DFT results

When silicon barium oxide glass (Ba/(Si+Ba) = 0.26) is calculated with r2SCAN+rVV10 (remark: a learned potential made the glass), the density is 3.305 g/cm³, the Young's modulus is 58.397 GPa, the mean coordination of the cations is 4.950, the mean bond length is 2.114 Å and the formation energy is -3.092 eV/atom. We ran r2SCAN+rVV10 on InGa2Sb3 (Cc) and found that its mean electron effective mass is 0.03 m_e.